{"compound": "Y2IrPd3Ge4", "space_group": "P-4m2", "method": "r²SCAN", "Y 4d partial density of states at the Fermi level per eV per Y atom": 0.73, "Ir 5d partial density of states at the Fermi level per eV per Ir atom": 0.73, "Pd 4d partial density of states at the Fermi level per eV per Pd atom": 0.26, "Ge 4s partial density of states at the Fermi level per eV per Ge atom": 0.053, "Ge 4p partial density of states at the Fermi level per eV per Ge atom": 0.34}
{"compound": "ScNbO4", "space_group": "Pnc2", "system": "CB electrons", "method": "HSE06+SOC", "S at carrier concentration 1e+18 cm⁻³ and T = 300 K [uV/K]": -676, "S at carrier concentration 1e+19 cm⁻³ and T = 300 K [uV/K]": -479, "S at carrier concentration 1e+20 cm⁻³ and T = 300 K [uV/K]": -287, "S at carrier concentration 1e+21 cm⁻³ and T = 300 K [uV/K]": -129}
{"compound": "CsBiSTe", "space_group": "R3m", "method": "HSE", "theoretical bandgap [eV]": 1.85}
{"compound": "Y2Te3", "space_group": "C2/m", "method": "r2SCAN shifted to the HSE06 gap+SOC", "refractive index (589 nm, 4° from c)": 3.74, "refractive index along the b axis at 589 nm": 3.81, "refractive index (589 nm, nearly ⊥ bc plane)": 3.82}